Computed values

| crystal | space group | functional | result |
|---|---|---|---|
| fluorite-type lanthanum dihydride | - | DFT (LDA) | volume of the unit cell (12 atoms) 171.6 Å³ |
| PrAlO3 (praseodymium orthoaluminate) | #167 | PBEsol, at 300 K with vibrations, on the crystal relaxed again in that | volume of the unit cell (hexagonal axes, Z = 6) 324.3 Å³ |
| SrPbS2 (strontium lead sulfide) | #123 | r2SCAN+rVV10 | volume of the unit cell (4 atoms) 106.8 Å³ |
| Li3BrI2 | #139 | DFT (r2SCAN) | volume of the unit cell 304.4 Å³; number of formula units Z 2 |
| Sr3TaN3 (strontium tantalum nitride) | #63 | MACE-MPA-0 (machine-learned potential) | volume of the unit cell 554.2 Å³; number of formula units Z 4 |
| HfTaVSi6 | P2 | DFT-PBEsol | volume of the unit cell 127.7 Å³; number of atoms in the cell 9 |
| GdWB4 (gadolinium tungsten boride) | #65 | DFT-PBE | volume of the unit cell (24 atoms) 258.5 Å³ |
| MgIr2C6 (magnesium iridium carbide) | #65 | MACE-MPA-0 (machine-learned potential) | volume of the unit cell (Z = 4) 464.6 Å³; volume per atom 12.91 Å³ |
| Pd5CdSb (palladium cadmium antimonide) | #123 | PET-OMAD-S (machine-learned potential) | volume of the unit cell 118.1 Å³; number of atoms in the cell 7 |
| KBa7Ni9Ru3Zn4GeAs15 | #25 | DFT (r2SCAN) | volume of the unit cell (40 atoms) 846.4 Å³ |
| BaAg2S2 (barium silver sulfide) | #139 | WC | volume of the unit cell 216.6 Å³; number of formula units Z 2 |
| ScInO3 (scandium indium oxide) | #148 | MACE-MPA-0 (machine-learned potential) | volume of the unit cell (hexagonal axes) 405.6 Å³; number of formula units Z 6 |
| AlB2-type vanadium diboride | - | RPBE | volume of the unit cell (3 atoms) 23.94 Å³; volume per atom 7.980 Å³ |
| Mn3C (trimanganese carbide) | #62 | DFT-PBEsol | volume of the unit cell (16 atoms) 141.5 Å³ |
| LaAlO3 (lanthanum aluminium oxide) | #11 | hybrid DFT (HSE06) | volume of the unit cell 140.2 Å³; number of atoms in the cell 10 |
| rock-salt LaP | Fm-3m | DFT-PBE | volume of the unit cell (8 atoms) 223.1 Å³ |
| pyrochlore dysprosium dititanate | - | DFT (r2SCAN) | volume of the unit cell (88 atoms) 1027 Å³ |
| Fe2RhCo2NiGa2 | #115 | DFT-PBEsol | volume of the unit cell (8 atoms) 94.58 Å³; volume per atom 11.82 Å³ |
| Ni2CoSe2 (nickel cobalt selenide) | #72 | DFT (r2SCAN) | volume of the unit cell (20 atoms) 275.4 Å³ |
| AlGeTe | R-3m | r2SCANh | volume of the unit cell (hexagonal axes) 520.6 Å³; number of atoms in the cell 18; volume per atom 28.92 Å³ |
| intermetallic LiTaIrAl | #216 | hybrid DFT (HSE06) | volume of the unit cell (16 atoms) 228.1 Å³; volume per atom 14.25 Å³ |
| InGa2N3 | Imm2 | DFT (r2SCAN) | volume of the unit cell (12 atoms) 151.7 Å³ |
| TiMoTaO6 | P-31c | DFT-PBEsol | volume of the unit cell 197.9 Å³; number of formula units Z 2; volume per atom 10.99 Å³ |
| KRh2P2 | I4/mmm | PET-MAD-S 1.6 (machine-learned potential) | volume of the unit cell (Z = 2) 200.9 Å³ |
| Li6Si (lithium silicide) | #166 | DFT (r2SCAN) | volume of the unit cell (hexagonal axes, 21 atoms) 349.9 Å³; volume per atom 16.66 Å³ |
| Ba2PbSc4O9 (barium lead scandium oxide) | #166 | DFT-PBEsol | volume of the unit cell (hexagonal axes, 48 atoms) 672.9 Å³ |
| Mn2Fe4Ga2H | P4/mmm | DFT (r2SCAN) | volume of the unit cell 101.3 Å³; number of atoms in the cell 9 |
| intermetallic Ta2W4Ru | #166 | DFT (r2SCAN) | volume of the unit cell (hexagonal axes, 21 atoms) 338.5 Å³; volume per atom 16.12 Å³ |
| Mn5Si3-type Zr5Si3 | P63/mcm | revTPSS | volume of the unit cell (Z = 2) 303.0 Å³; volume per atom 18.94 Å³ |
| Na2Li2HfO4 (sodium lithium hafnium oxide) | #12 | MACE-MPA-0 (machine-learned potential) | volume of the unit cell (Z = 2) 222.8 Å³ |
| wurtzite indium monoarsenide | - | PET-OMAD-S (machine-learned potential) | volume of the unit cell (Z = 2) 113.1 Å³; volume per atom 28.27 Å³ |
| Fe2Mo3O12 | Imm2 | r2SCAN+U | volume of the unit cell (Z = 2) 521.9 Å³ |